Simulation summary

Calculations on MgSrSi (P6_3/mmc) with DFT (LDA) yield a magnetic moment of 0.00 μB/atom.

With DFT-r2SCAN, we obtain for In5Pd4Ni (P4/mmm) a magnetic moment of 0.00 μB/atom.

With r²SCAN+U, we obtain for WMnLi2O6 (R3) a magnetic moment of 0.00 μB/atom.

With DFT-r2SCAN, we obtain for Li2SiS3 (Cc) a magnetic moment of 0.00 μB/atom.

With DFT-r2SCAN, we obtain for NpCsO4 (P4/mmm) a magnetic moment of 0.00 μB/atom.

With DFT-r2SCAN, we obtain for In2BF5 (C2/m) a magnetic moment of 0.00 μB/atom.

Calculations on Ga3Co5 (Pbam) with DFT-r2SCAN (remark: the magnetic order is undecided) yield a magnetic moment of 0.87 μB/atom.

Calculations on AlMn4 (P2_13) with DFT-r2SCAN yield a magnetic moment of 0.00 μB/atom.

With HSEsol, we obtain for CsIn2NbSe6 (P1) a magnetic moment of 0.00 μB/atom.

With r²SCAN+rVV10, we obtain for dicarbon monofluoride (P-3m1) a magnetic moment of 0.00 μB/atom.

With DFT-r2SCAN, we obtain for BeRhCoTi (F-43m) a magnetic moment of 0.00 μB/atom.

With DFT-PBE, we obtain for trilead bis(orthophosphate) (C2/m) a magnetic moment of 0.00 μB/atom.

With DFT-r2SCAN, we obtain for CaSn2 (Imma) a magnetic moment of 0.00 μB/atom.

With DFT-r2SCAN, we obtain for TlZnVO4 (P63) a magnetic moment of 0.00 μB/atom.

With DFT-r2SCAN, we obtain for α-GaPO4 (P3121) a magnetic moment of 0.00 μB/atom.

With DFT-r2SCAN, we obtain for dilithium tungstate (C2) a magnetic moment of 0.00 μB/atom.

With r²SCAN+rVV10, we obtain for Ta2BiLaO8 (P1) a magnetic moment of 0.00 μB/atom.

With r²SCAN+rVV10, we obtain for ordered In0.5Ga0.5S (P-1) a magnetic moment of 0.00 μB/atom.

With PBE+U, we obtain for Mn2Li4O5 (Fddd) a magnetic moment of 0.00 μB/atom.

Calculations on Ru3ReNb4 (Im-3m) with DFT-r2SCAN yield a magnetic moment of 0.00 μB/atom.

Calculations on B2 AlRe with DFT-r2SCAN yield a magnetic moment of 0.00 μB/atom.

With DFT-r2SCAN, we obtain for FeTc3Cs2As4 (P4/nmm) a magnetic moment of 0.00 μB/atom.

Calculations on ScAuCs2I6 (P4/mmm) with r²SCAN+rVV10 yield a magnetic moment of 0.00 μB/atom.

With r²SCAN+U+rVV10, we obtain for Cs3CoO3I (P21) a magnetic moment of 0.00 μB/atom.